KBaPrTeS2 [#63] | r²SCAN+rVV10 with independent particles and HSE06's gap, where absorption reaches 1 per μm (remark: 0.77 eV above the gap) | photon energy at which the absorption coefficient reaches 1 μm⁻¹: 1.99 eV
NaInSn2 [#19] | r²SCAN with independent particles and HSE06's gap, where absorption reaches 1 per μm (remark: by direct transitions alone, 0.28 eV above the indirect gap) | photon energy at which the absorption coefficient reaches 1 μm⁻¹: 0.78 eV